DFT results

| Compound | Symmetry | Functional | Result |
|---|---|---|---|
| ScTi2SnC | P4/mmm | r2SCAN meta-GGA | magnetisation 0.11 T; spin polarisation at Fermi level 19 % |
| MgZn2Te3 | P3m1 | PBEsol+SOC | theoretical smallest direct gap 0.935 eV |
| BaAlF6 | R-3m | r2SCAN meta-GGA | rms displacement along one axis at 0 K (Ba) 0.041 Å; rms displacement along one axis at 0 K (Al) 0.052 Å; rms displacement along one axis at 0 K (F) 0.071 Å |
| K2FeCr2O8·2H2O | P-1 | HSE06 hybrid DFT | theoretical band gap 1.82 eV |
| LiFeF6 | R-3 | MS-PBEl | magnetic moment 0.38 μB per atom |
| SrAlGeH | P3m1 | HSE06 hybrid DFT | theoretical least direct gap 1.78 eV; theoretical band gap with spin-orbit coupling 1.17 eV |
| ScRh3B2 | P6/mmm | r2SCAN meta-GGA | mean Bader charge (Sc) 1.53 e; mean Bader charge (Rh) -0.50 e; mean Bader charge (B) -0.02 e |
| ZrAl | P4/mmm | r2SCAN meta-GGA | mean Bader basin volume (Zr) 17.6 Å³; mean Bader basin volume (Al) 20.9 Å³ |